DFT results

Task: estimate the DFT-r2SCAN result for dirubidium chromate (space group No. 62).
Answer: volume of the conventional unit cell 518.3 Å³, number of atoms in the cell 28 and volume per atom 18.51 Å³

Task: estimate the r²SCAN+SOC result for NaCl-type tungsten mononitride.
Answer: cell volume (8 atoms) 81.40 Å³

Task: estimate the DFT-r2SCAN result for Nb4As3 (space group No. 63).
Answer: conventional cell volume 980.6 Å³ and number of formula units Z 8

Task: estimate the r²SCAN+U result for WLuO4 (space group No. 13).
Answer: unit cell volume 141.4 Å³ and number of formula units Z 2

Q: What does SevenNet-0 (machine-learned potential) give for In2AgAu2Pd3 (space group No. 160)?
A: The unit cell volume (hexagonal axes, Z = 3) is 425.5 Å³ and the volume per atom is 17.73 Å³.

Task: estimate the DFT-r2SCAN result for FePrLaN2 (space group No. 62).
Answer: unit-cell volume (20 atoms) 346.4 Å³

Q: What does DFT-HSE06 give for BeMgSi2N4 (space group No. 7)?
A: The unit cell volume is 150.7 Å³, the number of atoms in the cell is 16 and the volume per atom is 9.420 Å³.

Task: estimate the DFT-r2SCAN result for Pb3C2Ge (space group No. 8).
Answer: unit cell volume 544.4 Å³ and number of atoms in the cell 24

Q: What does DFT-PBEsol give for AlGaNi6 (space group No. 123)?
A: The unit cell volume is 87.52 Å³ and the number of formula units Z is 1.

Task: estimate the PET-OMat-S (machine-learned potential) result for Zn2Cd2S3Se (space group No. 156).
Answer: cell volume (8 atoms) 191.7 Å³ and volume per atom 23.96 Å³

Task: estimate the r²SCAN+rVV10 result for CsNaCuTaTe2Se2 (space group Ama2).
Answer: conventional cell volume (Z = 4) 1116 Å³ and volume per atom 34.88 Å³

Q: What does PBE+D3(BJ) give for W4S5Se3 (space group No. 1)?
A: The conventional cell volume is 220.3 Å³ and the number of atoms in the cell is 12.

Q: What does MACE-MPA-0 (machine-learned potential) give for PbGe2C (space group No. 160)?
A: The volume of the conventional unit cell (hexagonal axes) is 253.5 Å³ and the number of formula units Z is 3.

Task: estimate the DFT (LDA) result for BiInY6O2 (space group No. 225).
Answer: cell volume V 829.1 Å³ and number of formula units Z 4

Q: What does r²SCANh give for CaSiAs2 (space group No. 122)?
A: The unit cell volume (Z = 4) is 385.8 Å³ and the volume per atom is 24.11 Å³.

Q: What does DFT-HSE06 give for TaBa2TlO6 (space group No. 225)?
A: The unit cell volume is 594.4 Å³, the number of atoms in the cell is 40 and the volume per atom is 14.86 Å³.

Q: What does DFT-r2SCAN give for GaMn4Mo (space group No. 216)?
A: The cell volume is 309.4 Å³, the number of atoms in the cell is 24 and the volume per atom is 12.89 Å³.

Q: What does DFT-PBEsol give for cadmium monosulfide (space group No. 59)?
A: The volume of the unit cell (Z = 6) is 324.9 Å³.

Task: estimate the DFT (LDA) result for CH4N2Se (space group No. 129) (remark: doubtful: it relaxed to a cell whose proportions differ from the given one's by over 8%).
Answer: volume of the conventional unit cell 169.0 Å³ and number of formula units Z 2

Task: estimate the DFT-r2SCAN result for RuMoNb2 (space group No. 123).
Answer: conventional cell volume (Z = 1) 64.97 Å³ and volume per atom 16.24 Å³

Task: estimate the DFT-r2SCAN result for PbCdTe2 (space group No. 156).
Answer: unit cell volume 163.5 Å³ and number of atoms in the cell 4

Q: What does DFT-r2SCAN give for In2ZnCu5 (space group No. 123)?
A: The unit cell volume (Z = 1) is 113.1 Å³ and the volume per atom is 14.14 Å³.

Q: What does PET-OMat-S (machine-learned potential) give for Cu5Co2 (space group No. 12)?
A: The unit-cell volume is 161.3 Å³ and the number of formula units Z is 2.

Q: What does DFT-r2SCAN give for Sn3NbHf4 (space group No. 140)?
A: The volume of the conventional unit cell (Z = 4) is 677.8 Å³.